Calculated properties

Ca(VO)2(PO4)2 (space group Fdd2, orthorhombic); r2SCAN+U; absolute value of the nuclear quadrupole coupling constant of vanadium: 2.31 MHz; maximum vanadium nuclear quadrupole resonance (NQR) frequency: 0.447 MHz; EFG tensor eigenvalue Vzz for P: 1.34 ×10²¹ V/m²; EFG asymmetry parameter η at the P site: 0.28
AlBiTe (space group Pnma, orthorhombic); GGA-PBEsol (remark: doubtful); electron effective mass m*: 0.14 m0
FePtSbO6 (space group P-31c, trigonal); r2SCAN+U; C11: 370 GPa; C12: 154 GPa; C13: 136 GPa; C33: 212 GPa; C44: 104 GPa; C15: -22.7 GPa
RbHfNOF6 (space group P3m1, trigonal); the Bethe-Salpeter equation for an X-ray absorption spectrum (on r2SCAN's bands); Bethe–Salpeter O 1s photoabsorption cross section at the lowest-energy peak: 9.24 Mb
scheelite-type EuMoO4; r2SCAN+U+rVV10; compression modulus: 82 GPa
cubic C(110)/LaYO3(001) heterostructure; r2SCAN+rVV10 with HSE06 band edges; VBM of the film relative to the substrate: 1.71 eV; CBM of the film relative to the substrate: 0.66 eV
Ti2GeO2 (space group Immm, orthorhombic); r²SCAN; volume: 12.5 Å^3/atom
ordered Ge0.125Si0.875O2 (space group P3_121, trigonal); r²SCAN; frequency of the highest polar LO mode: 1223 cm⁻¹